Simulation summary

Crystal	Symmetry	Method	Result
cesium triiodide	Pnma	PBEsol	volume of the unit cell (Z = 4) 743.9 Å³
Ti2WTa3C6	P-3m1	PET-OMAD-S (machine-learned potential)	unit cell volume 125.9 Å³; number of atoms in the cell 12
Fe2Li3O5	C2/m	PBE+U	cell volume 363.6 Å³; number of formula units Z 4
IrW5Ta6	C2/m	r²SCAN	volume of the unit cell 398.6 Å³; number of atoms in the cell 24; volume per atom 16.61 Å³
Ti5ScBaO3N5	I4/mmm	r²SCAN	volume of the unit cell (Z = 4) 685.2 Å³
K2NiF4-type NiLa2O4	-	SevenNet-l3i5 (machine-learned potential)	volume of the conventional unit cell (14 atoms) 192.2 Å³
Pb2ScSbO6	Amm2	r²SCAN	volume of the conventional unit cell (20 atoms) 271.0 Å³
NiCu2Ba2O2Se2	I4/mmm	PBEsol	volume of the conventional unit cell 316.1 Å³; number of formula units Z 2
La4O4Se3	Amm2	HSEsol	volume of the conventional unit cell (22 atoms) 450.3 Å³
NiTa2	Fmmm	r²SCAN	volume of the conventional unit cell (12 atoms) 184.8 Å³
PtRhSrSi	Cmcm	r²SCAN	cell volume V (Z = 4) 309.4 Å³; volume per atom 19.34 Å³
CuNa3Br4	I-42m	r²SCAN+rVV10	cell volume (Z = 2) 489.3 Å³
Al15MnZn8O32	C2/m	r²SCANh	conventional cell volume 1055 Å³; number of atoms in the cell 112
ScZnRbBr6	P312	HSE06	unit-cell volume (Z = 1) 317.5 Å³
Rb3La2CeS6	C2/m	r²SCAN+rVV10	unit cell volume (24 atoms) 722.6 Å³
CdYAgTe3	R3m	r²SCAN+rVV10	unit cell volume (hexagonal axes, 18 atoms) 583.4 Å³
RuMoV6	P4/mmm	r²SCAN	unit cell volume 108.0 Å³; number of atoms in the cell 8
AuNa3O3	P4_2/mnm	r²SCAN	unit-cell volume 394.8 Å³; number of atoms in the cell 28; volume per atom 14.10 Å³
lutetium tantalate	Cmmm	PBE	volume of the unit cell (12 atoms) 155.6 Å³
body-centered cubic ruthenium	-	PBE	unit cell volume 28.37 Å³; number of atoms in the cell 2; volume per atom 14.19 Å³
MgTl2GeS4	I-42m	TPSSh	cell volume (Z = 2) 386.0 Å³
ScO2	C2/m	r²SCANh	unit-cell volume (Z = 4) 125.6 Å³
Ta3Sb	Pm-3n	rev-vdW-DF2	cell volume (Z = 2) 146.3 Å³; volume per atom 18.29 Å³
RuTlCs2F6	Fm-3m	PET-OMat-S (machine-learned potential)	cell volume 836.4 Å³; number of atoms in the cell 40
TaTi2NaO6	R-3	PBEsol	unit cell volume (hexagonal axes) 352.6 Å³; number of atoms in the cell 30
CuMo2Ti3	P4/mmm	HISS	unit cell volume 92.09 Å³; number of atoms in the cell 6
Cu2AuPdLu4	Pm	PBEsol	cell volume (Z = 1) 162.0 Å³
Ba2MnSbO6	I4/mmm	r²SCAN+U	volume of the unit cell 269.6 Å³; number of atoms in the cell 20; volume per atom 13.48 Å³
Ge2Si7C	R3m	HSE06	volume of the conventional unit cell (hexagonal axes) 557.5 Å³; number of atoms in the cell 30
Ti4MgC2S	R-3m	r²SCAN	conventional cell volume (hexagonal axes, 48 atoms) 669.6 Å³
N2OBr2	P2_1	r²SCAN+rVV10	volume of the unit cell 226.6 Å³; number of atoms in the cell 10
Sn6GeSi3	R3m	HSE12	unit cell volume (hexagonal axes) 863.7 Å³; number of atoms in the cell 30